compound & symmetry & case & method & remark & result & measured \\
\hline
F-43m BAs(110) on Pnma LaLuO3(001), fit 2 & - & - & r2SCAN+rVV10 with HSE06 band edges & - & valence band offset of BAs with respect to LaLuO$_3$ 3.64 eV; conduction band offset of BAs with respect to LaLuO$_3$ -1.16 eV & - \\
orthorhombic CuMnO$_2$F$_2$ & Cmmm & - & HSE & - & magnitude of the largest Mn magnetic moment within atomic spheres 3.20 μ_B; magnitude of the largest Cu magnetic moment within atomic spheres 0.32 μ_B & - \\
cubic MgSc$_2$Te$_4$ & Fd$\bar{3}$m & - & G0W0 with spin-orbit coupling & - & calculated E$_g$ 1.38 eV & - \\
monoclinic Na$_3$Pu$_2$SnS$_6$ & C2/m & - & r²SCAN & - & absolute local spin moment on Pu including SOC 4.23 μ_B; net spin moment with SOC 8.70 μB per formula unit & - \\
film of hexagonal TaSi$_2$ (10$\bar{1}$0) on monoclinic Nb$_2$O$_5$ (001) & - & - & r2SCAN+rVV10 & - & shortest distance across the interface 1.74 Å; interfacial dipole energy -1.27 eV & - \\
hexagonal TlAlO$_3$ & P6$_3$/mmc & temperature: 300, bands: hse06, carriers: electrons, doping: 19 & AMSET (r2SCAN's bands fitted to HSE06's, with spin-orbit coupling) & - & AMSET-predicted Seebeck coefficient α at 300 K for 10¹⁹ cm⁻³ electron doping -119 μV K⁻¹; AMSET power factor at 300 K and optimal electron doping 4.1 μW/(cm K²); maximum n-type power factor along the best axis at 300 K (AMSET) 4.2 μW/(cm K²); n-type power factor anisotropy at 300 K (AMSET, best-axis peak over worst-axis value at the same doping) 1.1; maximum n-type thermoelectric figure of merit at 300 K for an assumed κ$_L$ 0.11 & - \\
monoclinic ZnCoO$_3$ & C2/c & - & r2SCAN+U & - & shear elastic modulus 57.1 GPa; Young modulus 155 GPa; Poisson's coefficient ν 0.35; mass per unit volume 5.73 g cm⁻³; bulk modulus 173 GPa; universal elastic anisotropy index 1.9 & - \\
tetragonal SrRuIrSn$_2$ & P4/nmm & - & r²SCAN & - & electric field gradient (EFG) V$_{zz}$ at strontium nuclei 0.22 ×10²¹ V/m²; η of the EFG at Sr 0.00; magnitude of the Sr quadrupole coupling constant 1.61 MHz; highest ν$_{NQR}$(Sr) 0.269 MHz; electric field gradient (EFG) V$_{zz}$ at ruthenium nuclei 6.82 ×10²¹ V/m²; η of the EFG at Ru 0.00 & - \\
monoclinic MgMnGe$_2$O$_6$ & C2/c & - & HSE & - & calculated E$_g$ 2.78 eV & - \\
tetragonal MgHgSi$_2$P$_4$ & I$\bar{4}$ & - & r²SCAN & - & ΔH$_f$ -0.33 eV atom⁻¹ & - \\
Th2OsGa & Fm-3m & - & r²SCAN & - & average volume per atom 23.7 Å³/atom & - \\
monoclinic BaSrTiS$_4$ & P2$_1$/m & - & WC & doubtful: it includes the strain energy of another functional's geometry & ΔH$_f$ -1.85 eV atom⁻¹ & - \\
Ta2Nb5Al & I4/mmm & - & r²SCAN & - & density of states at the Fermi energy including spin-orbit interaction 1.18 per eV per atom; spin-orbit-corrected cohesive energy E$_{coh}$ 6.36 eV atom⁻¹ & - \\
orthorhombic indium antimonide & Pmna & -1.5% [001] uniaxial strain & GGA-PBEsol & doubtful & strain energy 1.995 meV per atom & - \\
triclinic TlHg$_2$TcCl$_8$ & P$\bar{1}$ & - & r2SCAN+rVV10 shifted to the HSE06 gap & - & calculated offset of the absorption onset above the band gap 0.02 eV; photon energy hν at the 10 per micron onset of direct absorption 1.98 eV; limiting efficiency of a 0.5-micrometre-thick solar cell based on the direct absorption spectrum 20.2 % & - \\
dhcp lanthanum & P6$_3$/mmc & - & RPBE & - & bulk elastic modulus 23 GPa & bulk modulus 24.5 GPa \\
beta-gallium(III) selenide & - & As-on-Se substitution, Wyckoff position 4a (0.16, 0.08, 0.38) & r2SCAN with HSE06 band edges & further charges may be stable & (-1/0) thermodynamic transition level above the valence band edge 0.61 eV; (-1/0) thermodynamic transition level below the conduction band edge 1.50 eV & - \\
triclinic Ge$_8$Se$_7$S & P$\bar{1}$ & orbitals: Ge S Se & r2SCAN+rVV10 & - & Ge s-projected share of the lowest unoccupied states of the isolated monolayer 1 %; Ge p contribution to the monolayer conduction band minimum 69 %; S s-projected share of the lowest unoccupied states of the isolated monolayer 1 %; S p contribution to the monolayer conduction band minimum 2 %; Se s-projected share of the lowest unoccupied states of the isolated monolayer 8 %; Se p contribution to the monolayer conduction band minimum 16 % & - \\
Rb3Tb2DyO6 & C2/m & - & r²SCAN & 4f levels left out & energy above the ground-state hull 0.0 meV per atom; mass per unit volume 6.69 g cm⁻³ & - \\
AgMg2F5 & Cmcm & - & r²SCAN & - & highest lattice vibrational frequency 579 cm-1; highest zone-centre LO frequency 579 cm-1; phonon band centre 278 cm-1; θ$_D$ (from mean phonon frequency) 532 K; largest gap in the phonon spectrum 0 cm-1; phonon zero-point energy E$_{ZP}$ 51.6 meV per atom & - \\
hexagonal FeInO$_3$ & - & - & r2SCAN+U & - & electron effective mass 2.90 m_0 & - \\
Pt (001)/olivine-structured Mg$_2$SiO$_4$ (100) & - & - & r2SCAN+rVV10 & - & interfacial separation 2.08 Å & - \\
CrNi6Al & P4/mmm & - & r²SCAN & - & shear elastic modulus 97.0 GPa; Young modulus 251 GPa; Poisson's coefficient ν 0.29; mass per unit volume 8.19 g cm⁻³; bulk modulus 199 GPa; universal elastic anisotropy index 1.3 & - \\
trigonal MgZn$_2$N$_2$ & P$\bar{3}$m1 & Zn vacancy, chemical potentials set by the host's decomposition products & r2SCAN with HSE06 band edges & - & defect formation energy at the valence band maximum (q = +4) 1.13 eV; defect formation energy at the valence band maximum (q = +2) 1.94 eV; defect formation energy at the valence band maximum (q = -2) 2.87 eV & - \\
cubic Co$_6$NiPd & Fm$\bar{3}$m & double counting: fixed, bands: r2scan, kelvin: 600 & r2SCAN+DMFT at 600 K with a fixed double counting, paramagnetic & - & calculated paramagnetic-phase band gap from dynamical mean-field theory 0.0 eV; DMFT long-time local moment along one axis in the paramagnetic state, maximum over sites 0.83 μ_B; largest equal-time local moment along one axis in DMFT 1.62 μ_B & - \\
Sc3AsS2Se4 & Cm & - & HSE06+D3(BJ) & - & minimum optical phonon frequency ω$_{min}$ at the Γ point (imaginary modes negative) 71.53 cm-1 & - \\
orthorhombic Mn$_5$Fe$_2$S$_8$ & Aea2 & - & r²SCAN & - & largest atom-resolved magnetic moment 4.07 μ_B; magnetic polarization J 0.55 T; ferromagnetic stabilization energy relative to the lowest competing magnetic order -342 meV per magnetic atom & - \\
C14H11EuN2O11 & P-1 & - & r2SCAN+rVV10 & - & average volume per atom 9.7 Å³/atom & - \\
monoclinic Pd$_8$Bi$_2$Te & C2/m & - & r²SCAN & - & lightness in the CIE L*a*b* color space 79; CIELAB a* 1; CIE b* 4; C* 4 & - \\
rhombohedral NaBrF$_6$ & R$\bar{3}$ & - & r²SCAN & - & calculated E$_g$ 4.43 eV & - \\
Pb2HgUO8 & Pmmm & - & r²SCAN & - & shear elastic modulus 39 GPa; Young modulus 106 GPa & - \\
hexagonal La$_3$CoInS$_7$ & P6$_3$ & - & r²SCAN & - & electron effective mass 16.00 m_0 & - \\